Computed values

Calculations on TlHoS2 (R-3m, #166) with r2SCAN+rVV10 and r2SCAN yield a mean energy of the longitudinal polar phonons of 28 meV.

Calculations on ZrFe4P2 (P42/mnm) with DFT (r2SCAN) yield a Zr phonon band center of 146 cm-1, a Fe phonon band center of 206 cm-1 and a P phonon band center of 312 cm-1.

With DFT (r2SCAN), we obtain for ZrPd12In3 (P4/mmm) an electric field gradient (EFG) Vzz at zirconium nuclei of -0.01 ×10²¹ V/m².

With DFT (r2SCAN), we obtain for the (201) surface of Pd2Cu5Ga (Pbam) a vacuum work function of 4.78 eV.